Simulation summary

At the DFT (PBEsol) level, Tl2CO3 [P63/mcm] shows a unit cell volume of 195.1 Å³ and a number of atoms in the cell of 12. According to MS0, Rb₂NaIrO₆ [Fm3̄m] has a unit cell volume (Z = 4) of 608.7 Å³.